DFT results

cadmium sulphide (R3m, rhombohedral), at 300 K by r²SCAN+rVV10 -> lattice thermal conductivity κ_L of an individual 100 nm crystallite along the a axis 5.0 W m⁻¹ K⁻¹, lattice thermal conductivity along the b axis within a single 100 nm grain 5.0 W m⁻¹ K⁻¹, grain-interior phonon thermal conductivity parallel to c at 100 nm grain size 4.7 W m⁻¹ K⁻¹
ordered W0.5Mo0.5Te1.5Se0.5 (P-6m2, hexagonal), at 300 K by r²SCAN+rVV10 -> lattice thermal conductivity κ_L of an individual 100 nm crystallite along the a axis 14 W m⁻¹ K⁻¹, lattice thermal conductivity along the b axis within a single 100 nm grain 14 W m⁻¹ K⁻¹, grain-interior phonon thermal conductivity parallel to c at 100 nm grain size 0.37 W m⁻¹ K⁻¹
Tb3CuSiS7 (P63), at 600 K by DFT-r2SCAN -> lattice thermal conductivity κ_L of an individual 100 nm crystallite along the a axis 0.88 W m⁻¹ K⁻¹, lattice thermal conductivity along the b axis within a single 100 nm grain 0.88 W m⁻¹ K⁻¹, grain-interior phonon thermal conductivity parallel to c at 100 nm grain size 1.1 W m⁻¹ K⁻¹
NaBa3TaO6 (R-3c, rhombohedral), at 300 K by DFT-r2SCAN -> lattice thermal conductivity κ_L of an individual 100 nm crystallite along the a axis 2.4 W m⁻¹ K⁻¹, lattice thermal conductivity along the b axis within a single 100 nm grain 2.4 W m⁻¹ K⁻¹, grain-interior phonon thermal conductivity parallel to c at 100 nm grain size 2.6 W m⁻¹ K⁻¹
langasite-type BTGS, at 600 K by DFT-r2SCAN -> lattice thermal conductivity κ_L of an individual 100 nm crystallite along the a axis 1.3 W m⁻¹ K⁻¹, lattice thermal conductivity along the b axis within a single 100 nm grain 1.3 W m⁻¹ K⁻¹, grain-interior phonon thermal conductivity parallel to c at 100 nm grain size 1.7 W m⁻¹ K⁻¹
Mg2SnSiP4 (I-4), at 300 K by DFT-r2SCAN -> lattice thermal conductivity κ_L of an individual 100 nm crystallite along the a axis 7.2 W m⁻¹ K⁻¹, lattice thermal conductivity along the b axis within a single 100 nm grain 7.2 W m⁻¹ K⁻¹, grain-interior phonon thermal conductivity parallel to c at 100 nm grain size 6.1 W m⁻¹ K⁻¹
BaFe(SeO4)2 (P-1), at 300 K by r²SCAN+U -> lattice thermal conductivity κ_L of an individual 100 nm crystallite along the a axis 1.9 W m⁻¹ K⁻¹, lattice thermal conductivity along the b axis within a single 100 nm grain 1.9 W m⁻¹ K⁻¹, grain-interior phonon thermal conductivity parallel to c at 100 nm grain size 1.4 W m⁻¹ K⁻¹
Sr3P14 (P21/c, monoclinic), at 600 K by DFT-r2SCAN -> lattice thermal conductivity κ_L of an individual 100 nm crystallite along the a axis 0.45 W m⁻¹ K⁻¹, lattice thermal conductivity along the b axis within a single 100 nm grain 0.33 W m⁻¹ K⁻¹, grain-interior phonon thermal conductivity parallel to c at 100 nm grain size 0.38 W m⁻¹ K⁻¹